cubic rubidium hexafluorogermanate was studied in optB86b-vdW (remark: doubtful: it includes the strain energy of another functional's geometry), where its enthalpy of formation equals -2.87 eV/atom.

BaCrTe₂ (space group Cmcm, #63) was studied in r²SCAN+rVV10, where its enthalpy of formation equals -1.14 eV/atom.

magnesium germanium nitride (MgGeN₂) (space group R3̄m, #166) was studied in SevenNet-l3i5 (machine-learned potential), where its enthalpy of formation equals -0.37 eV/atom.

Within r2SCAN meta-GGA, Li₂CuGe (space group Fm3̄m, #225) is found to have an enthalpy of formation of -0.12 eV/atom.

double perovskite Ca₂CrSbO₆ was studied in r²SCAN+U, where its enthalpy of formation equals -2.64 eV/atom.

Within GGA-PBEsol, CaGa₇ (space group Fm3̄m, #225) is found to have an enthalpy of formation of -0.13 eV/atom.

LiCu3 (space group Pm-3m) was studied in PET-OMAD-S (machine-learned potential), where its enthalpy of formation equals 0.00 eV/atom.

calcium metaborate-I was studied in HSE06 hybrid DFT, where its enthalpy of formation equals -2.81 eV/atom. When it is measured, the formation enthalpy is -2031 kJ/mol (298 K).

Within r2SCAN meta-GGA, Tl2CaZrS4 (space group C2/c) is found to have an enthalpy of formation of -1.50 eV/atom.

CaCo₂Ge₂ (space group I4/mmm, #139) was studied in GGA-PBE, where its enthalpy of formation equals -0.47 eV/atom.

Rh₂SiGe (space group Pmc2₁, #26) (1 + 1 superlattice) was studied in GGA-PBEsol, where its enthalpy of formation equals -0.72 eV/atom.

Pt₆ZnGa (space group Fm3̄m, #225) was studied in r2SCAN meta-GGA, where its enthalpy of formation equals -0.42 eV/atom.

PbNiF₈ (space group P1̄, #2) was studied in GGA-PBE, where its enthalpy of formation equals -1.58 eV/atom.

Within GGA-PBE, HfFe₂Si₂ (space group Pbcm, #57) is found to have an enthalpy of formation of -0.66 eV/atom.

Within r2SCAN meta-GGA, Ba2SrGa2Al2 (space group Immm) is found to have an enthalpy of formation of -0.39 eV/atom.

Within r2SCAN meta-GGA, MnRhAl₂ (space group I4/mmm, #139) is found to have an enthalpy of formation of -0.69 eV/atom.

Within r²SCAN+rVV10, MgBeSbN3 (space group P21) is found to have an enthalpy of formation of -0.55 eV/atom.

HgZn₂SSe₂ (space group I4̄m2, #119) was studied in WC (remark: doubtful: it includes the strain energy of another functional's geometry), where its enthalpy of formation equals -0.54 eV/atom.

Within GGA-PBEsol, Mg₂Zn₂S₃Se (space group P3m1, #156) is found to have an enthalpy of formation of -1.03 eV/atom.

Within PBE+D3(BJ), AgInOSe (space group P3m1, #156) (remark: doubtful: it includes the strain energy of another functional's geometry) is found to have an enthalpy of formation of -0.44 eV/atom.

bismuth oxyiodate (BiO(IO₃)) (space group Pca2₁, #29) was studied in HSE06+D3, where its enthalpy of formation equals -0.71 eV/atom.

Within r²SCAN+rVV10, NaTi₂CO₂ (space group P3̄m1, #164) is found to have an enthalpy of formation of -2.24 eV/atom.

Within r²SCAN+U, NdMnReO₆ (space group P2₁, #4) is found to have an enthalpy of formation of -2.52 eV/atom.

Within r²SCAN+rVV10, K₃Ni₂Br₄Cl₃ (space group Immm, #71) is found to have an enthalpy of formation of -1.47 eV/atom.

Within r²SCAN+U, Cs₂MnVI₆ (space group Fm3̄m, #225) is found to have an enthalpy of formation of -1.17 eV/atom.

Within r²SCAN+rVV10, Sc₂HfTe₅ (space group C2/m, #12) is found to have an enthalpy of formation of -1.23 eV/atom.

HfNb₂CN₂ (space group P3̄m1, #164) was studied in GGA-PBEsol, where its enthalpy of formation equals -1.25 eV/atom.

Within r2SCAN meta-GGA, Y₃Rh₄Si₄ (space group I4̄3m, #217) is found to have an enthalpy of formation of -1.00 eV/atom.

lithium borohydride (LiBH₄) (space group P6₃mc, #186) was studied in r2SCAN meta-GGA, where its enthalpy of formation equals -0.33 eV/atom. Experiment gives LiBH4 (Pnma) a formation enthalpy of -184.72 kJ/mol (298 K).

Within r2SCAN meta-GGA, SrGaSiH (space group P3m1, #156) is found to have an enthalpy of formation of -0.51 eV/atom.

Within GGA-PBE, Sm₃Co₆Zn₂ (space group Im3̄m, #229) is found to have an enthalpy of formation of -0.13 eV/atom.

NaSrAs (space group P6̄2m, #189) was studied in GGA-PBE, where its enthalpy of formation equals -0.88 eV/atom.